First-principles data

Crystal & Symmetry & System & Theory & Remark & Result \\
\hline
lithium mercury aluminum sulfide (LiHg₂AlS₄) & I4̄ & - & r2SCAN shifted to the HSE06 gap & - & refractive index in the long-wavelength limit 2.38; ε_inf 5.66; real part of the complex refractive index at 589 nm 2.57; optical anisotropy Δn in the long-wavelength limit 0.057; 589 nm birefringence 0.073; direct absorption onset at α = 1 μm⁻¹ 2.51 eV \\
monoclinic iron(III) arsenate (010) & P2₁/c & 12.2 Å film & HSE & not the ground state & E_vac − E_CBM 4.9 eV \\
strontium zirconium oxide (Sr₂ZrO₄) & Pbam & - & r²SCAN & - & highest longitudinal-optic (LO) polar mode frequency 629 cm^-1 \\
CuBe2BSe4 & I-42m & carriers: electrons & full matrix elements in PBEsol, on HSE06's bands & - & electron mobility μe (full matrix elements) 400 cm²/Vs \\